Compound & Symmetry & Functional & Spectral reflectance R(λ) at 450 nm [%] & Spectral reflectance R(λ) at 550 nm [%] & Spectral reflectance R(λ) at 633 nm [%] & Spectral reflectance R(λ) at 650 nm [%] \\
\hline
Ir₃Te₈ & R3̄ & r²SCAN+rVV10 & 48 & 46 & 47 & 47 \\
NiMg₂Ba & Cmcm & r2SCAN & 61 & 58 & 57 & 58 \\
Sc3MoRu4 & P4/mmm & r2SCAN & 53 & 53 & 59 & 60 \\
Cu₂PtSc₃ & P3̄m1 & r2SCAN & 25 & 38 & 52 & 55 \\
AuCu₅BaP₂ & P4/mmm & r2SCAN & 37 & 48 & 48 & 47 \\
Bi₈Ni₈SI & P4 & r2SCAN & 45 & 45 & 46 & 46 \\
In₄Ni₃ & C2/m & r2SCAN & 50 & 48 & 57 & 57 \\
Ba2AgGa7 & P-4m2 & r2SCAN & 57 & 58 & 58 & 57 \\
Zn₂Au₄CuGe & R3̄m & r2SCAN & 69 & 73 & 74 & 73 \\
Cu₂Rh₅Cr & I4/mmm & r2SCAN & 70 & 72 & 74 & 74 \\
AgIn12Bi3 & P4/mmm & r2SCAN & 80 & 81 & 83 & 83 \\
Rb₃Sb₂OCl₁₀ & I4/mmm & r²SCAN+rVV10 & 9 & 9 & 7 & 7 \\